ThRuSn (Pnma) by DFT-r2SCAN → formation enthalpy -0.59 eV/atom
CaCO3 (P2_1/m) by DFT-r2SCAN → formation enthalpy -2.42 eV/atom [measured: CaCO3 (calcite, R-3c): formation enthalpy = -1206.9 kJ/mol, or -2.5018 eV/atom (298 K)]